{"formula": "La₃Ir₄Ge₄ (lanthanum iridium germanide)", "sg": "Immm", "xc": "DFT (r2SCAN)", "La 5d projected DOS at the Fermi level (states/eV per La atom)": 0.50, "La 4f projected DOS at the Fermi level (states/eV per La atom)": 0.085, "Ir 5d projected DOS at the Fermi level (states/eV per Ir atom)": 0.38, "Ge 4s projected DOS at the Fermi level (states/eV per Ge atom)": 0.029, "Ge 4p projected DOS at the Fermi level (states/eV per Ge atom)": 0.36}